First-principles data

crystal, space group, case, theory, phonon contribution to the electrical resistivity at room temperature [uOhm cm], conduction-electron mean free path at room temperature calculated with r2SCAN plus any correction for spin-orbit interaction [nm]
LiTi5C4O2, P-3m1, spin-orbit: if heavy, "phonons alone in r²SCAN, at 300 K", 15.52, 20.7